Computed values

| Crystal | Symmetry | Functional | Hole mass (along b) [m_e] | Hole mass (along c) [m_e] | Hole mass (along a) [m_e] |
|---|---|---|---|---|---|
| GdLu7O12 | #24 | r²SCAN | 3.3 | 4.1 | 4.6 |